First-principles data

Sn1 Te2 Zn1, two-dimensional structure, two layers, turned 180°, Te over a hollow | PBE+D3(BJ) | bilayer E_bind per unit area: 0.356 J/m^2
tetragonal Cr1 O6 Sr2 Ta1 (I4/m) | DFT (PBE) | volumetric mass density: 6.71 g/cm3 | cohesive energy per atom: 6.23 eV/atom